Calculated properties

r²SCAN predicts that La3Ag4Si4 in Immm has a real dielectric function ε_1(633 nm) of 5.3 and an optical dielectric constant (imaginary part, 633 nm) of 16.
r²SCAN gives TiNbMn2 in Fm-3m a real dielectric function ε_1(633 nm) of 19 and an optical dielectric constant (imaginary part, 633 nm) of 28.
r2SCAN+rVV10 predicts that Li4Ba3Bi4 in Immm has a real dielectric function ε_1(633 nm) of 14 and an optical dielectric constant (imaginary part, 633 nm) of 4.1.
r²SCAN gives Ta3NbMo8 in Immm a real dielectric function ε_1(633 nm) of -0.08 and an optical dielectric constant (imaginary part, 633 nm) of 25.
r2SCAN+rVV10 predicts that SrLa2SbN in P4/mmm has a real dielectric function ε_1(633 nm) of 0.12 and an optical dielectric constant (imaginary part, 633 nm) of 2.9.
r²SCAN gives EuIr2B2 in Fddd a real dielectric function ε_1(633 nm) of 6.4 and an optical dielectric constant (imaginary part, 633 nm) of 11.
r²SCAN predicts that BaSrAgAu in Amm2 has a real dielectric function ε_1(633 nm) of -4.3 and an optical dielectric constant (imaginary part, 633 nm) of 7.9.
r²SCAN gives Mg2Pd4Al3 in C2/m a real dielectric function ε_1(633 nm) of -10 and an optical dielectric constant (imaginary part, 633 nm) of 7.8.
r²SCAN gives BaCuIn4 in Pmma a real dielectric function ε_1(633 nm) of -6.5 and an optical dielectric constant (imaginary part, 633 nm) of 31.
r²SCAN predicts that Gd3OsAl3Ge2 in P-62m has a real dielectric function ε_1(633 nm) of 12 and an optical dielectric constant (imaginary part, 633 nm) of 19.
r²SCAN predicts that Zr2AlSi2 in Immm has a real dielectric function ε_1(633 nm) of 4.0 and an optical dielectric constant (imaginary part, 633 nm) of 23.
r²SCAN predicts that LaPtGa2Al4 in P4/mmm has a real dielectric function ε_1(633 nm) of 2.3 and an optical dielectric constant (imaginary part, 633 nm) of 19.
r²SCAN gives Pr6Pd13Cd4 in Im-3m a real dielectric function ε_1(633 nm) of -0.90 and an optical dielectric constant (imaginary part, 633 nm) of 19.
r2SCAN+rVV10 gives YFe in P63/mmc a real dielectric function ε_1(633 nm) of 2.4 and an optical dielectric constant (imaginary part, 633 nm) of 17.
r²SCAN gives TaMn4Al in F-43m a real dielectric function ε_1(633 nm) of -3.1 and an optical dielectric constant (imaginary part, 633 nm) of 32.
r²SCAN predicts that Mg5AgIn2 in Imm2 has a real dielectric function ε_1(633 nm) of -32 and an optical dielectric constant (imaginary part, 633 nm) of 19.
r²SCAN predicts that V5Pt in C2/m has a real dielectric function ε_1(633 nm) of -7.0 and an optical dielectric constant (imaginary part, 633 nm) of 28.
r²SCAN gives TaRuPt2 in I4/mmm a real dielectric function ε_1(633 nm) of 9.7 and an optical dielectric constant (imaginary part, 633 nm) of 33.
r²SCAN gives Y2NiAl6Si4 in R-3m a real dielectric function ε_1(633 nm) of 5.4 and an optical dielectric constant (imaginary part, 633 nm) of 24.
r²SCAN predicts that VMoB3 in Cmcm has a real dielectric function ε_1(633 nm) of -3.5 and an optical dielectric constant (imaginary part, 633 nm) of 23.
r²SCAN gives Sc3Pd2AuIn3 in P-62m a real dielectric function ε_1(633 nm) of -6.9 and an optical dielectric constant (imaginary part, 633 nm) of 25.
r²SCAN gives Mg5TiRh6 in Cmmm a real dielectric function ε_1(633 nm) of -0.94 and an optical dielectric constant (imaginary part, 633 nm) of 19.
r²SCAN gives Np2Sb in P63/mmc a real dielectric function ε_1(633 nm) of 9.1 and an optical dielectric constant (imaginary part, 633 nm) of 24.
r²SCAN gives TiAlGe in P4/nmm a real dielectric function ε_1(633 nm) of 13 and an optical dielectric constant (imaginary part, 633 nm) of 21.
r2SCAN+rVV10 gives Y4SnS2 in Cmcm a real dielectric function ε_1(633 nm) of 3.9 and an optical dielectric constant (imaginary part, 633 nm) of 11.
r²SCAN predicts that Zr2ZnSi2 in C2/m has a real dielectric function ε_1(633 nm) of 5.1 and an optical dielectric constant (imaginary part, 633 nm) of 20.
r²SCAN predicts that SrCaAgSi3 in Fmmm has a real dielectric function ε_1(633 nm) of 13 and an optical dielectric constant (imaginary part, 633 nm) of 11.
r²SCAN predicts that La2Mg6Ge3 in P-62m has a real dielectric function ε_1(633 nm) of 2.5 and an optical dielectric constant (imaginary part, 633 nm) of 37.
r2SCAN+rVV10 gives SrCaBi2 in P4/mmm a real dielectric function ε_1(633 nm) of -0.71 and an optical dielectric constant (imaginary part, 633 nm) of 4.5.
r²SCAN predicts that MnFeAlSi in Pmmm has a real dielectric function ε_1(633 nm) of 4.6 and an optical dielectric constant (imaginary part, 633 nm) of 21.
r²SCAN gives Sc6Ni13Ga4 in Im-3m a real dielectric function ε_1(633 nm) of -7.9 and an optical dielectric constant (imaginary part, 633 nm) of 25.
r²SCAN predicts that Hf2CTe in R3m has a real dielectric function ε_1(633 nm) of 4.3 and an optical dielectric constant (imaginary part, 633 nm) of 15.